With r2SCAN+rVV10 with independent particles and HSE06's gap, where absorption reaches 1 per μm, we obtain for K2Sn2O3 [I213] (gap: HSE06, wavelength: 589, thickness: 500) (remark: by direct transitions alone, 0.05 eV above the indirect gap) an absorption onset (α = 1 μm⁻¹) of 1.80 eV.
With DFT (r2SCAN), we obtain for Be₃SiAs₂Se₂ [P4̄m2] an atomic volume of 18 Å³/atom.
With r2SCAN+rVV10, we obtain for FeNbSe₂ [P2₁/c] an atomic volume of 20 Å³/atom.
With DFT (r2SCAN), we obtain for ordered Ba₀.₅Ca₁.₅ScTaO₆ [Pn3̄] a theoretical E_g of 4.1 eV.
With DFT (r2SCAN), we obtain for Ag3Sn2Ge3P6 [I-43m] (at 600 K) a lattice contribution to the thermal conductivity of 0.62 W/(m·K), a lattice thermal conductivity without isotope scattering of 0.64 W/(m·K), a lattice thermal conductivity at a grain size of 100 nm of 0.56 W/(m·K), a thermal diffusivity of the lattice of 0.32 mm²/s, a ρc_v of 1.93 MJ/(m³ K) and a heat-capacity-weighted anharmonic linewidth (% of frequency) of 6.5.
Calculations on RbBe₂CrF₈ [R3̄] with r2SCAN+U shifted to the HSE06 gap yield a direct optical absorption onset E_onset at 1 μm⁻¹ of 6.18 eV, a theoretical optical absorption onset relative to E_g of 0.13 eV, a direct optical absorption onset E_onset at 10 μm⁻¹ of 7.34 eV, a 589 nm absorption coefficient due to k-conserving transitions of 0.00 per μm and an ideal solar conversion efficiency of a 0.5 micron thick PV cell without phonon-assisted absorption of 0.0 %.
With DFT (r2SCAN), we obtain for Na2PtF6 [P321] an energy separation between the two highest valence bands of 0.00 eV.
Calculations on Ga₂GeO₅ [Cmcm] (300 K) with DFT (r2SCAN) yield a phonon frequency at 50% of cumulative κ_lat (grain size 100 nm) of 109 cm^-1 and a phonon frequency at 90% of cumulative κ_lat (grain size 100 nm) of 377 cm^-1.
Calculations on TiTeHI [R3m] with HSE06+D3 yield a theoretical min. direct gap of 2.087 eV.
Calculations on CaBi₂O₄ [C2/m] (300 K) with r2SCAN+rVV10 yield a cubic-to-harmonic force ratio in percent at classical thermal displacements of 17, a percent of heat-carrying phonon scattering due to four-phonon processes of 9 and a tunnelling contribution as a percentage of thermal conductivity of 7.
Calculations on ErBi₂O₄I [P4/mmm] (600 K) with DFT (r2SCAN) yield a 50% quantile of the κ_L-weighted phonon frequency distribution of 65 cm^-1 and a 90% quantile of the κ_L-weighted phonon frequency distribution of 315 cm^-1.
With r2SCAN+U, we obtain for Mn₂ScTaO₆ [P2₁/c] a m*_DOS (electrons) of 1.3 m0, an effective conduction band density of states (300 K) of 3.6e+19 cm⁻³, a splitting between the lowest CB and the next like-spin CB of 0.20 eV, a hole effective mass of 4.5 m0, a m_h* (DOS) of 4.6 m0 and an effective density of states at the valence band edge at 300 K of 2.4e+20 cm⁻³.
With HSE06 + spin-orbit coupling, we obtain for electrons in TaSiAs [P4/nmm] a peak τ-scaled power factor σS²/τ at 300 K of 3.5 ×10¹⁰ W/(m K² s), a peak τ-scaled power factor σS²/τ at 600 K of 3.1 ×10¹⁰ W/(m K² s) and a peak τ-scaled power factor σS²/τ at 900 K of 1.9 ×10¹⁰ W/(m K² s).
With vdW-DF2, we obtain for CoTeBr [P2₁/m] (at the lattice parameters of CoTeI) a G_Hill of 10.84 GPa, a Young's modulus E in the Hill approximation of 26.65 GPa and a Poisson's ratio ν_H in the Hill approximation of 0.229.
Calculations on HfNbTa6C4 [Cm] with DFT-PBEsol yield a ΔE_f of -0.6 eV atom⁻¹.
Calculations on Zr₂TaMoC₄(112̄0) [R3m] (6.4 Å slab) with HISS (remark: doubtful: it includes the strain energy of another functional's geometry) yield a surface energy σ of 3.3 J/m^2.